Calculated properties

At the DFT-r2SCAN level, ReNb3Ta4 (P4/mmm) shows an E above hull of 24 meV atom⁻¹, an energy of cohesion of 7.47 eV per atom, a density of states at the Fermi energy of 0.98 per eV per atom, a bare electronic specific heat coefficient γ of 18.56 mJ/(mol K²), a theoretical density of 14.09 g/cm³ and a SOC-corrected formation energy of -0.133 eV per atom.
At the r2SCAN+rVV10 level, Y3SiTe2 (C2/c) shows an E above hull of 20 meV atom⁻¹, an energy of cohesion of 5.25 eV per atom, a density of states at the Fermi energy of 0.31 per eV per atom, a bare electronic specific heat coefficient γ of 4.44 mJ/(mol K²), a theoretical density of 5.49 g/cm³ and a SOC-corrected formation energy of -1.435 eV per atom.
At the r2SCAN+rVV10 level, tantalum triselenide (TaSe3) (P21/m) shows an E above hull of 11 meV atom⁻¹, an energy of cohesion of 4.86 eV per atom, a density of states at the Fermi energy of 0.15 per eV per atom, a bare electronic specific heat coefficient γ of 1.44 mJ/(mol K²), a theoretical density of 8.00 g/cm³ and a SOC-corrected formation energy of -0.746 eV per atom.
According to DFT-r2SCAN, ordered La3In0.5Al0.5 (P4/mmm) has an E above hull of 23 meV atom⁻¹, an energy of cohesion of 4.00 eV per atom, a density of states at the Fermi energy of 1.34 per eV per atom, a bare electronic specific heat coefficient γ of 12.64 mJ/(mol K²) and a theoretical density of 6.35 g/cm³.
According to DFT-r2SCAN, CuCoZr2 (Fm-3m) has an E above hull of 43 meV atom⁻¹, an energy of cohesion of 5.20 eV per atom, a density of states at the Fermi energy of 0.64 per eV per atom, a bare electronic specific heat coefficient γ of 6.04 mJ/(mol K²) and a theoretical density of 7.46 g/cm³.
According to DFT-r2SCAN, Ti3Co2Ir (P-3m1) has an E above hull of 0.0 meV atom⁻¹, an energy of cohesion of 5.74 eV per atom, a density of states at the Fermi energy of 0.59 per eV per atom, a bare electronic specific heat coefficient γ of 8.40 mJ/(mol K²), a theoretical density of 9.00 g/cm³ and a SOC-corrected formation energy of -0.634 eV per atom.
According to DFT-r2SCAN, LiGeS (P-3m1) has an E above hull of 57 meV atom⁻¹, an energy of cohesion of 3.66 eV per atom, a density of states at the Fermi energy of 0.004 per eV per atom, a bare electronic specific heat coefficient γ of 0.024 mJ/(mol K²) and a theoretical density of 3.06 g/cm³.
At the r2SCAN+rVV10 level, Sr2CaAlO (P4/mmm) shows an E above hull of 74 meV atom⁻¹, an energy of cohesion of 3.88 eV per atom, a density of states at the Fermi energy of 0.36 per eV per atom, a bare electronic specific heat coefficient γ of 4.30 mJ/(mol K²) and a theoretical density of 3.34 g/cm³.
At the DFT-r2SCAN level, Mn3Tb2Si5 (P4/mnc) shows an E above hull of 2 meV atom⁻¹, a density of states at the Fermi energy of 0.39 per eV per atom, a bare electronic specific heat coefficient γ of 9.1 mJ/(mol K²), a theoretical density of 6.64 g/cm³ and a total magnetization excluding 4f moments of 1.77 μB per formula unit.
According to DFT-r2SCAN, TiNiPd (C2/m) has an E above hull of 25 meV atom⁻¹, an energy of cohesion of 5.00 eV per atom, a density of states at the Fermi energy of 0.54 per eV per atom, a bare electronic specific heat coefficient γ of 3.84 mJ/(mol K²) and a theoretical density of 8.62 g/cm³.
At the DFT-r2SCAN level, PdLaSi3 (I4mm) shows an E above hull of 5 meV atom⁻¹, an energy of cohesion of 5.13 eV per atom, a density of states at the Fermi energy of 0.25 per eV per atom, a bare electronic specific heat coefficient γ of 3.00 mJ/(mol K²) and a theoretical density of 5.95 g/cm³.
According to DFT-r2SCAN, Sr3Pt4Zn4 (Immm) has an E above hull of 12 meV atom⁻¹, an energy of cohesion of 3.85 eV per atom, a density of states at the Fermi energy of 0.37 per eV per atom, a bare electronic specific heat coefficient γ of 9.6 mJ/(mol K²), a theoretical density of 9.03 g/cm³ and a SOC-corrected formation energy of -0.723 eV per atom.
At the DFT-r2SCAN level, YNb4N6 (Cmcm) shows an E above hull of 36 meV atom⁻¹, an energy of cohesion of 6.70 eV per atom, a density of states at the Fermi energy of 0.20 per eV per atom, a bare electronic specific heat coefficient γ of 5.2 mJ/(mol K²) and a theoretical density of 7.24 g/cm³.
According to DFT-r2SCAN, GaRh5Ti2B2 (P4/mbm) has an E above hull of 19 meV atom⁻¹, an energy of cohesion of 5.97 eV per atom, a density of states at the Fermi energy of 0.46 per eV per atom, a bare electronic specific heat coefficient γ of 10.9 mJ/(mol K²) and a theoretical density of 9.28 g/cm³.
According to DFT-r2SCAN, ordered Cu3Ga0.25Al0.75 (P4/mmm) has an E above hull of 11 meV atom⁻¹, an energy of cohesion of 3.94 eV per atom, a density of states at the Fermi energy of 0.29 per eV per atom, a bare electronic specific heat coefficient γ of 2.68 mJ/(mol K²) and a theoretical density of 7.84 g/cm³.
According to DFT-r2SCAN, Ca6ScS8 (Fm-3m) has an E above hull of 91 meV atom⁻¹, an energy of cohesion of 4.92 eV per atom, a density of states at the Fermi energy of 0.52 per eV per atom, a bare electronic specific heat coefficient γ of 18.3 mJ/(mol K²) and a theoretical density of 2.50 g/cm³.
According to DFT-r2SCAN, AlZnCa (R-3m) has an E above hull of 2 meV atom⁻¹, an energy of cohesion of 2.72 eV per atom, a density of states at the Fermi energy of 0.42 per eV per atom, a bare electronic specific heat coefficient γ of 3.00 mJ/(mol K²) and a theoretical density of 3.61 g/cm³.
At the DFT-r2SCAN level, CdNa6Ge2 (C2/m) shows an E above hull of 0.0 meV atom⁻¹, an energy of cohesion of 1.85 eV per atom, a density of states at the Fermi energy of 0.03 per eV per atom, a bare electronic specific heat coefficient γ of 0.63 mJ/(mol K²) and a theoretical density of 2.80 g/cm³.
At the DFT-r2SCAN level, YNiSn3 (Pbcm) shows an E above hull of 55 meV atom⁻¹, an energy of cohesion of 4.14 eV per atom, a density of states at the Fermi energy of 0.46 per eV per atom, a bare electronic specific heat coefficient γ of 5.40 mJ/(mol K²), a theoretical density of 7.41 g/cm³ and a SOC-corrected formation energy of -0.426 eV per atom.
At the r2SCAN+U level, BiMnSnO6 (Pc) shows an E above hull of 108 meV atom⁻¹, a density of states at the Fermi energy of 0.012 per eV per atom, a bare electronic specific heat coefficient γ of 0.27 mJ/(mol K²), a theoretical density of 7.30 g/cm³ and a SOC-corrected formation energy of -1.523 eV per atom.
At the DFT-r2SCAN level, Ba4Sr2Au (C2/m) shows an E above hull of 0.0 meV atom⁻¹, an energy of cohesion of 2.43 eV per atom, a density of states at the Fermi energy of 0.65 per eV per atom, a bare electronic specific heat coefficient γ of 10.78 mJ/(mol K²), a theoretical density of 3.86 g/cm³ and a SOC-corrected formation energy of -0.267 eV per atom.
According to DFT-r2SCAN, Cu6Ti2Sc (R-3m) has an E above hull of 76 meV atom⁻¹, an energy of cohesion of 4.19 eV per atom, a density of states at the Fermi energy of 0.67 per eV per atom, a bare electronic specific heat coefficient γ of 14.13 mJ/(mol K²) and a theoretical density of 7.04 g/cm³.
At the DFT-r2SCAN level, MoNi3 (Pmmn) shows an E above hull of 0.0 meV atom⁻¹, an energy of cohesion of 4.95 eV per atom, a density of states at the Fermi energy of 0.75 per eV per atom, a bare electronic specific heat coefficient γ of 7.12 mJ/(mol K²) and a theoretical density of 9.79 g/cm³.
According to DFT-r2SCAN, Sn2Ti2Sc2N (I4/mmm) has an E above hull of 0.0 meV atom⁻¹, an energy of cohesion of 5.15 eV per atom, a density of states at the Fermi energy of 0.68 per eV per atom, a bare electronic specific heat coefficient γ of 11.20 mJ/(mol K²), a theoretical density of 5.61 g/cm³ and a SOC-corrected formation energy of -1.047 eV per atom.
According to DFT-r2SCAN, Zr2NbAl (Cmcm) has an E above hull of 50 meV atom⁻¹, an energy of cohesion of 5.60 eV per atom, a density of states at the Fermi energy of 0.74 per eV per atom, a bare electronic specific heat coefficient γ of 7.00 mJ/(mol K²) and a theoretical density of 6.34 g/cm³.
According to DFT-r2SCAN, Au2AgLa8 (C2/m) has an E above hull of 11 meV atom⁻¹, an energy of cohesion of 4.13 eV per atom, a density of states at the Fermi energy of 0.88 per eV per atom, a bare electronic specific heat coefficient γ of 22.8 mJ/(mol K²), a theoretical density of 7.68 g/cm³ and a SOC-corrected formation energy of -0.398 eV per atom.
According to DFT-r2SCAN, SnRhBa (P4/nmm) has an E above hull of 32 meV atom⁻¹, an energy of cohesion of 4.22 eV per atom, a density of states at the Fermi energy of 0.86 per eV per atom, a bare electronic specific heat coefficient γ of 6.09 mJ/(mol K²), a theoretical density of 6.82 g/cm³ and a SOC-corrected formation energy of -0.642 eV per atom.
At the DFT-r2SCAN level, NbZrGeC (P-3m1) shows an E above hull of 53 meV atom⁻¹, an energy of cohesion of 6.65 eV per atom, a density of states at the Fermi energy of 0.36 per eV per atom, a bare electronic specific heat coefficient γ of 3.40 mJ/(mol K²) and a theoretical density of 7.23 g/cm³.
According to DFT-r2SCAN, SrMgAuSi2 (I-4m2) has an E above hull of 47 meV atom⁻¹, an energy of cohesion of 3.78 eV per atom, a density of states at the Fermi energy of 0.22 per eV per atom, a bare electronic specific heat coefficient γ of 2.60 mJ/(mol K²), a theoretical density of 5.92 g/cm³ and a SOC-corrected formation energy of -0.535 eV per atom.
According to DFT-r2SCAN, Sn2Ir3Ti2 (R3m) has an E above hull of 44 meV atom⁻¹, an energy of cohesion of 5.98 eV per atom, a density of states at the Fermi energy of 0.73 per eV per atom, a bare electronic specific heat coefficient γ of 11.97 mJ/(mol K²), a theoretical density of 12.44 g/cm³ and a SOC-corrected formation energy of -0.640 eV per atom.
According to DFT-r2SCAN, Zn7Pd4Ba3 (C2/m) has an E above hull of 46 meV atom⁻¹, an energy of cohesion of 2.79 eV per atom, a density of states at the Fermi energy of 0.42 per eV per atom, a bare electronic specific heat coefficient γ of 13.7 mJ/(mol K²) and a theoretical density of 6.98 g/cm³.
At the DFT-r2SCAN level, AlGaY (C2/m) shows an E above hull of 34 meV atom⁻¹, an energy of cohesion of 4.16 eV per atom, a density of states at the Fermi energy of 0.50 per eV per atom, a bare electronic specific heat coefficient γ of 3.57 mJ/(mol K²) and a theoretical density of 5.01 g/cm³.